DFT results

formula, symmetry, method, result
B3 AlSb, -, MACE-MPA-0+D3(BJ) (machine-learned potential), volume of the conventional unit cell (Z = 4) 231.4 Å³; volume per atom 28.93 Å³
Al3O8ScZn2, R-3m, PBE, volume of the conventional unit cell (hexagonal axes) 437.5 Å³; number of atoms in the cell 42